DFT results

| crystal | space group | functional | remark | result |
|---|---|---|---|---|
| CsRb3MgCr3Cl12 | R-3, rhombohedral | r2SCAN+rVV10 | - | cell volume (hexagonal axes, 60 atoms) 1483 Å³ |
| HfZrSbAs | P-6m2, hexagonal | r2SCAN | - | volume of the unit cell 176.3 Å³; number of formula units Z 2; volume per atom 22.03 Å³ |
| Na3TaO4 | C2/m | LDA | - | cell volume 180.8 Å³; number of atoms in the cell 16 |
| D022 VAl3 | - | r2SCAN+rVV10 | - | cell volume (Z = 2) 115.0 Å³ |
| Cu3AgHg2Si2S8 | P1, triclinic | HSE06 | - | cell volume (Z = 1) 323.5 Å³; volume per atom 20.22 Å³ |
| La2Ir3NiP4 | P-4m2, tetragonal | r2SCAN | - | unit cell volume (Z = 1) 168.5 Å³ |
| 3C-GaP | - | PBE | - | unit cell volume (Z = 4) 167.1 Å³ |
| MgCd | Fd-3m, cubic | PBEsol | - | unit cell volume 333.1 Å³; number of formula units Z 8; volume per atom 20.82 Å³ |
| cubic KMnF3 | - | PBEsol | not the ground state | unit cell volume 74.03 Å³; number of atoms in the cell 5 |
| Zn2GaAl3O8 | Cm, monoclinic | PBEsol | - | unit cell volume 279.9 Å³; number of formula units Z 2 |
| TiBr2 | P-3m1, trigonal | RPBE | it relaxed far from the starting structure | cell volume V (3 atoms) 102.0 Å³ |
| RbICl | P-1, triclinic | MACE-MPA-0 (machine-learned potential) | - | unit cell volume (Z = 2) 265.4 Å³ |
| TmZrPtAgSn2 | R3m, rhombohedral | r2SCAN+rVV10 | - | volume of the conventional unit cell (hexagonal axes, 18 atoms) 405.7 Å³; volume per atom 22.54 Å³ |
| Ta3Nb3As3SbP2 | C2, monoclinic | PET-OMat-S (machine-learned potential) | - | unit cell volume 427.6 Å³; number of atoms in the cell 24 |
| ScMgCBr | P6_3mc, hexagonal | r2SCAN | - | volume of the conventional unit cell (8 atoms) 144.2 Å³ |
| Rh3CuAl2 | P4/mmm, tetragonal | HSE06 | - | volume of the unit cell (6 atoms) 77.96 Å³; volume per atom 12.99 Å³ |
| TiTaAl | P6_3/mmc, hexagonal | PBEsol | - | volume of the unit cell (Z = 2) 97.54 Å³ |
| ZnMoO4 | P2/c, monoclinic | r2SCAN | - | unit cell volume 130.8 Å³; number of atoms in the cell 12 |
| Zn16Si7CO40 | Cm, monoclinic | r2SCAN | - | unit cell volume 1704 Å³; number of atoms in the cell 128 |
| SrSc4TiRu4 | P4/nmm, tetragonal | r2SCAN | - | cell volume (20 atoms) 439.4 Å³ |
| YAgSSe | Cmm2, orthorhombic | r2SCAN+D3(BJ)-ATM | - | unit cell volume (Z = 4) 365.9 Å³; volume per atom 22.87 Å³ |
| ZrPt2S3Se3 | P3m1 | HSE06+D3(BJ) | - | cell volume V 178.5 Å³; number of atoms in the cell 9 |
| InAl4Sb2P3 | Cm | r2SCAN+SOC | - | unit-cell volume (20 atoms) 494.2 Å³ |
| Hf3NbZn8 | R3m, rhombohedral | r2SCAN | - | unit cell volume (hexagonal axes) 567.4 Å³; number of formula units Z 3 |